Simulation summary

SrPd₄O₈ (space group R3̄m); MACE-MPA-0 (machine-learned potential); conventional cell volume (hexagonal axes, Z = 3): 609.6 Å³; volume per atom: 15.63 Å³
Y₂S₂Te (space group Immm); DFT-PBEsol; conventional cell volume (10 atoms): 291.6 Å³; volume per atom: 29.16 Å³
monoclinic nickel tungstate; r2SCAN+U; conventional cell volume (Z = 2): 128.6 Å³
CeRuFe (space group Imma); PET-OMat-S (machine-learned potential); conventional cell volume (Z = 4): 204.1 Å³; volume per atom: 17.01 Å³
indium sulfide iodide (space group P2₁/c); r2SCAN+rVV10; conventional cell volume (12 atoms): 383.4 Å³
silicon carbide (space group R3̄m); PET-OMAD-S (machine-learned potential); conventional cell volume (hexagonal axes, 12 atoms): 130.4 Å³
La₂AsSb (space group P4/mmm); PET-OMAD-S (machine-learned potential); conventional cell volume: 126.2 Å³; number of formula units Z: 1
VAlB₄ (space group P6/mmm); DFT (r2SCAN); conventional cell volume (6 atoms): 48.96 Å³
KH₄Cl₅ (space group I4₁md); r2SCAN+rVV10; conventional cell volume: 946.0 Å³; number of atoms in the cell: 40
cubic strontium zirconate; AM05; conventional cell volume: 70.88 Å³; number of atoms in the cell: 5
wurtzite ZnO (space group P63mc); PET-OMat-S (machine-learned potential); conventional cell volume (4 atoms): 49.64 Å³
AuNaTe₄ (space group P2/c); DFT-PBEsol; conventional cell volume (Z = 2): 368.6 Å³
In₆P₄SbAs (space group Pm); GFN1-xTB (tight binding); conventional cell volume: 334.3 Å³; number of formula units Z: 1
Rh₂CuAl (space group P2/m); DFT (LDA); conventional cell volume: 51.26 Å³; number of atoms in the cell: 4
SiO2 (space group P6222); SevenNet-l3i5+D3(BJ) (machine-learned potential); conventional cell volume (9 atoms): 124.6 Å³
ordered BaGe₂.₅Si₁.₅O₉ (space group P6̄); DFT (r2SCAN); conventional cell volume (28 atoms): 378.6 Å³; volume per atom: 13.52 Å³
Ta₂Cu (space group Fmmm); DFT (r2SCAN); conventional cell volume (12 atoms): 192.1 Å³
GaSe₂ (space group P1); DFT (r2SCAN); conventional cell volume (6 atoms): 156.6 Å³
Na₂Sr₂W₃O₁₂ (space group P1); hybrid DFT (HSE06); conventional cell volume: 308.0 Å³; number of atoms in the cell: 19
Ba₄Mg₂In₂Si₃Ge (space group Fmm2); DFT-PBEsol; conventional cell volume: 1429 Å³; number of formula units Z: 4; volume per atom: 29.78 Å³
SrCrVO₅ (space group C2/c); r2SCAN+U; conventional cell volume: 411.5 Å³; number of formula units Z: 4; volume per atom: 12.86 Å³
CuAgIn₂S₄ (space group I4̄); PET-OMat-S (machine-learned potential); conventional cell volume (Z = 2): 374.4 Å³
TaIr₂Co (space group Ama2); DFT (r2SCAN); conventional cell volume (16 atoms): 223.0 Å³
PrErCu2O2S2 (space group P4mm); DFT (r2SCAN); conventional cell volume: 125.5 Å³; number of formula units Z: 1; volume per atom: 15.69 Å³